| compound | space group | system | theory | strain normal to the (11-20) plane [%] |
|---|---|---|---|---|
| InAl4SbAs4 | R3m | -1% biaxial strain in the (11-20) plane | HSE06 | 0.635 |
| corundum-type vanadium sesquioxide | R-3c | -0.5% biaxial strain in the (11-20) plane | r2SCAN | 0.824 |